First-principles data

Crystal  Space group  System  Functional  Calculated energy gap [eV]
Mg4CuPdGe2  P-6m2  +2% uniaxial strain along [1-100]  LDA  0.00
Ir3Co4 intermetallic  R3m  uniaxial strain ε = -2% along [1-100]  HSE06  0.00